Computed values

| formula | symmetry | functional | plasma frequency anisotropy (ω_p,max − ω_p,min) [eV] |
|---|---|---|---|
| La₂TeI₂ | R3̄m, No. 166 | r2SCAN+rVV10 | 3.06 |